Crystal; Space group; Theory; Calculated smallest direct gap [eV]
monoclinic H6Si2O; P21, #4; DFT-HSE06; 6.52
orthorhombic Ba2CsF5; Imm2, #44; DFT-HSE06; 7.54